{"compound": "Co4Pd3Pt2", "space_group": "C2/m", "system": "on the lattice of Co4Pd3Ni2", "method": "PBEsol+DMFT", "electronic heat capacity coefficient γ [mJ/(mol K²)]": 133.83}
{"compound": "CaPt2Bi2", "space_group": "P21/m", "method": "r2SCAN+rVV10", "energy above hull [meV/atom]": 102, "cohesive energy [eV/atom]": 4.46, "states at Fermi level [per eV per atom]": 0.43, "unenhanced Sommerfeld coefficient [mJ/(mol K²)]": 5.10, "density [g/cm³]": 11.5, "formation energy with spin-orbit coupling [eV/atom]": -0.467}
{"compound": "MoYCa2O6", "space_group": "#14", "method": "r2SCAN+U", "isochoric heat capacity (50 K) [J/(mol K)]": 29, "isochoric heat capacity (100 K) [J/(mol K)]": 86, "isochoric heat capacity (200 K) [J/(mol K)]": 164, "isochoric heat capacity (298 K) [J/(mol K)]": 200, "isochoric heat capacity (600 K) [J/(mol K)]": 235, "isochoric heat capacity (1000 K) [J/(mol K)]": 244}
{"compound": "Mo3Ta2Ti", "space_group": "#123", "method": "DFT-r2SCAN", "energy above hull [meV/atom]": 49, "cohesive energy [eV/atom]": 6.37, "states at Fermi level [per eV per atom]": 1.09, "unenhanced Sommerfeld coefficient [mJ/(mol K²)]": 15.36, "density [g/cm³]": 11.81, "formation energy with spin-orbit coupling [eV/atom]": -0.129}
{"compound": "BaZnAl3", "space_group": "I4mm", "method": "DFT-r2SCAN", "energy above hull [meV/atom]": 0.0, "cohesive energy [eV/atom]": 3.15, "states at Fermi level [per eV per atom]": 0.34, "unenhanced Sommerfeld coefficient [mJ/(mol K²)]": 4.00, "density [g/cm³]": 4.15}
{"compound": "Al2IrSr2", "space_group": "#166", "method": "DFT-r2SCAN", "energy above hull [meV/atom]": 58, "cohesive energy [eV/atom]": 4.10, "states at Fermi level [per eV per atom]": 0.63, "unenhanced Sommerfeld coefficient [mJ/(mol K²)]": 7.45, "density [g/cm³]": 4.58, "formation energy with spin-orbit coupling [eV/atom]": -0.513}
{"compound": "In2Zn2La3", "space_group": "#12", "method": "DFT-r2SCAN", "energy above hull [meV/atom]": 61, "cohesive energy [eV/atom]": 3.28, "states at Fermi level [per eV per atom]": 0.87, "unenhanced Sommerfeld coefficient [mJ/(mol K²)]": 14.35, "density [g/cm³]": 6.47}
{"compound": "beta-V2N", "space_group": "#162", "method": "PBEsol+DMFT", "electronic heat capacity coefficient γ [mJ/(mol K²)]": 4.950}
{"compound": "HfNiSi2", "space_group": "P4/nmm", "system": "(100) surface, 7.3 Å film", "method": "PBEsol+DMFT", "electronic heat capacity coefficient γ [mJ/(mol K²)]": 6.536}
{"compound": "Ca9Sn3N2", "space_group": "P-3m1", "method": "DFT-r2SCAN", "vibrational entropy (50 K) [J/(mol K)]": 52, "vibrational entropy (100 K) [J/(mol K)]": 164, "vibrational entropy (200 K) [J/(mol K)]": 344, "vibrational entropy (298 K) [J/(mol K)]": 468, "vibrational entropy (600 K) [J/(mol K)]": 701, "vibrational entropy (1000 K) [J/(mol K)]": 878}
{"compound": "InNi2Ti2", "space_group": "#127", "system": "double counting: fixed, bands: r2scan, kelvin: 600", "method": "r2SCAN+DMFT at 600 K with a fixed double counting", "magnetic ions' share of the states at the poorer edge of the gap by DMFT, taken as 0 if there is no gap or a wide band sets it [%]": 0.00, "electronic heat capacity coefficient by DMFT [mJ/(mol K²)]": 7.0}
{"compound": "CoTi3S6", "space_group": "P-31c", "method": "DFT-r2SCAN", "energy above hull [meV/atom]": 0.0, "cohesive energy [eV/atom]": 5.06, "states at Fermi level [per eV per atom]": 0.38, "unenhanced Sommerfeld coefficient [mJ/(mol K²)]": 9.0, "density [g/cm³]": 3.82, "expt.": "Co0.3333TiS2 (alloy): Sommerfeld coefficient = 30 mJ/(mol K²)"}
{"compound": "AlIn3As4", "space_group": "#215", "method": "r2SCAN+rVV10", "isochoric heat capacity (50 K) [J/(mol K)]": 64.8, "isochoric heat capacity (100 K) [J/(mol K)]": 124.8, "isochoric heat capacity (200 K) [J/(mol K)]": 172.8, "isochoric heat capacity (298 K) [J/(mol K)]": 186.4, "isochoric heat capacity (600 K) [J/(mol K)]": 196.0, "isochoric heat capacity (1000 K) [J/(mol K)]": 198.4}
{"compound": "BaPt2In2", "space_group": "P4/nmm", "method": "DFT-r2SCAN", "energy above hull [meV/atom]": 0.0, "cohesive energy [eV/atom]": 4.43, "states at Fermi level [per eV per atom]": 0.54, "unenhanced Sommerfeld coefficient [mJ/(mol K²)]": 6.40, "density [g/cm³]": 10.24, "formation energy with spin-orbit coupling [eV/atom]": -0.760}
{"compound": "NiPdCo", "space_group": "#44", "system": "under biaxial strain of -1.6% in the (001) plane", "method": "PBEsol+DMFT", "electronic heat capacity coefficient γ [mJ/(mol K²)]": 89.25}
{"compound": "ScTlSe2", "space_group": "#166", "method": "r2SCAN+rVV10", "isochoric heat capacity (50 K) [J/(mol K)]": 45.2, "isochoric heat capacity (100 K) [J/(mol K)]": 74.8, "isochoric heat capacity (200 K) [J/(mol K)]": 92.0, "isochoric heat capacity (298 K) [J/(mol K)]": 96.0, "isochoric heat capacity (600 K) [J/(mol K)]": 98.8, "isochoric heat capacity (1000 K) [J/(mol K)]": 99.6}
{"compound": "Sn2In5Mg5", "space_group": "#12", "method": "DFT-r2SCAN", "energy above hull [meV/atom]": 78, "cohesive energy [eV/atom]": 2.34, "states at Fermi level [per eV per atom]": 0.37, "unenhanced Sommerfeld coefficient [mJ/(mol K²)]": 10.4, "density [g/cm³]": 5.46, "formation energy with spin-orbit coupling [eV/atom]": -0.081}
{"compound": "Pt2BaSi2", "space_group": "#12", "method": "DFT-r2SCAN", "energy above hull [meV/atom]": 101, "cohesive energy [eV/atom]": 5.48, "states at Fermi level [per eV per atom]": 0.28, "unenhanced Sommerfeld coefficient [mJ/(mol K²)]": 3.25, "density [g/cm³]": 8.63, "formation energy with spin-orbit coupling [eV/atom]": -0.913}
{"compound": "Cu3Pt4B3", "space_group": "#220", "method": "DFT-r2SCAN", "energy above hull [meV/atom]": 3, "cohesive energy [eV/atom]": 5.50, "states at Fermi level [per eV per atom]": 0.53, "unenhanced Sommerfeld coefficient [mJ/(mol K²)]": 12.4, "density [g/cm³]": 14.15, "formation energy with spin-orbit coupling [eV/atom]": -0.188}
{"compound": "Mo5W", "space_group": "#12", "method": "DFT-r2SCAN", "energy above hull [meV/atom]": 3, "cohesive energy [eV/atom]": 6.02, "states at Fermi level [per eV per atom]": 0.51, "unenhanced Sommerfeld coefficient [mJ/(mol K²)]": 7.20, "density [g/cm³]": 11.71, "formation energy with spin-orbit coupling [eV/atom]": 0.005}
{"compound": "AlAgSbS4", "space_group": "#74", "method": "DFT-r2SCAN", "energy above hull [meV/atom]": 68, "cohesive energy [eV/atom]": 3.54, "states at Fermi level [per eV per atom]": 0.31, "unenhanced Sommerfeld coefficient [mJ/(mol K²)]": 5.11, "density [g/cm³]": 4.33, "formation energy with spin-orbit coupling [eV/atom]": -0.558}
{"compound": "NiZr2P2", "space_group": "#194", "method": "DFT-r2SCAN", "vibrational entropy (50 K) [J/(mol K)]": 7.0, "vibrational entropy (100 K) [J/(mol K)]": 32.5, "vibrational entropy (200 K) [J/(mol K)]": 86.0, "vibrational entropy (298 K) [J/(mol K)]": 127.5, "vibrational entropy (600 K) [J/(mol K)]": 208.5, "vibrational entropy (1000 K) [J/(mol K)]": 271.0}
{"compound": "ZnK6F12", "space_group": "#148", "method": "DFT-r2SCAN", "energy above hull [meV/atom]": 50, "cohesive energy [eV/atom]": 3.20, "states at Fermi level [per eV per atom]": 0.57, "unenhanced Sommerfeld coefficient [mJ/(mol K²)]": 25.5, "density [g/cm³]": 2.53}
{"compound": "Ti2SO2", "space_group": "#5", "method": "PBEsol+DMFT", "electronic heat capacity coefficient γ [mJ/(mol K²)]": 7.650}